Computed values

thallium calcium vanadium oxide TlCaVO₄ (space group No. 11) by r²SCAN+rVV10 -> 1L electron affinity 2.26 eV, geometric thickness of one layer (without vdW radii) 5.63 Å, interlayer d-spacing of the bulk 7.03 Å, minimum interlayer atom–atom distance 3.02 Å